Crystal; Symmetry; Case; Method; Remark; Surface ionization potential [eV]; experimental value
(110) Ba2 O7 Ta2 surface; C2/m; 12.4 Å slab; LDA; -; 6.35; -
(10-10) Cu1 Dy3 Ge1 S7 surface; P63; half a layer of Cu termination above 2 S, from the bulk band edges; r2SCAN; 4f levels left out; 5.66; -
(100) N4 S1 Sr8 surface; F-43m; 2 Sr termination above 2 N, from the bulk band edges; HSE06; -; 2.73; -
(110) C surface; Fd-3m; C termination above C, from the bulk band edges; r2SCAN; -; 6.40; C (diamond, Fd-3m): surface ionisation energy = 6.02 eV (single crystal, photoelectric threshold, type IIb, photoemission)
(100) Cu1 Mn1 O4 V1 surface; Cmcm; half a layer of O termination above CuMnVO2, 2 O and CuMnVO2, from the bulk band edges; r²SCAN+U; -; 5.31; -
AgTaO3; P4/mbm; (100) surface, 11.0 Å film; HSE06; -; 7.15; -
(100) Ge3 S2 Se1 surface; P21/m; Ge termination above Se and GeS, from the bulk band edges; HSE06; -; 4.60; -
(100) Ba1 Ca4 Cu2 N4 surface; P4/ncc; half a layer of Ba termination above CaN, from the bulk band edges; r2SCAN; -; 1.93; -
(112) Ni1 O4 S1 surface; Cmcm; O termination above O and O, from the bulk band edges; HSE06; -; 9.12; -
BaZrF6; Cmme; (110) surface, 6.3 Å film; r2SCAN; -; 8.62; -
(100) Mn1 Na1 O4 Rb2 surface; P21/m; Na termination above 2 O, from the bulk band edges; r²SCAN+U; -; 3.64; -
(100) P1 S1 Y1 surface; Pnma; P termination above YS, from the bulk band edges; r2SCAN; -; 4.43; -
SrMg5P4; P-3m1; (10-10) surface, ending in half a plane of SrMg over Mg2P2, from the bulk band edges; HSE06; -; 3.52; -
(110) Ba2 N2 Zn1 surface; I4/mmm; Ba2 N2 Zn1 termination above Ba2 N2 Zn1, from the bulk band edges; r2SCAN; -; 2.87; -
(001) Ba1 Dy2 O5 Pd1 surface; P4/mbm; half a layer of O termination above Dy2O, from the bulk band edges; HSE06; 4f levels left out; 7.01; -
RbMgRhCl6; P312; (11-20) surface, 12.5 Å film; HSE06; -; 7.77; -
(100) Mg1 O2 Sr1 surface; Pnma; Mg (out of SrMg) termination above half a layer of O, Sr (out of SrMg), O, O, SrMg, 2 O, SrMg and O, from the bulk band edges; r2SCAN; -; 3.91; -
(0001) Ba1 O6 Sb2 surface; P-31m; -; r2SCAN; -; 4.64; -
(100) Br6 Co2 Sn1 surface; I4mm; -; r²SCAN+rVV10; -; 6.64; -
Ca1 F12 Sb2; C2; ultrathin sheet, 1-layer; r²SCAN+D4; -; 11.24; -
(011) I2 O8 U1 surface; P21/c; I termination above O, from the bulk band edges; r2SCAN; -; 7.25; -
(001) Co1 O5 Sn2 surface; Cmcm; O termination above SnO, from the bulk band edges; r²SCAN+U; -; 6.43; -
(11-20) Br2 Ca1 Hg1 surface; R-3m; 10.4 Å slab; PBEsol; -; 5.05; -
(010) Ba3 Ca1 Si2 surface; Ibam; Ba termination above Si, from the bulk band edges; r2SCAN; -; 1.82; -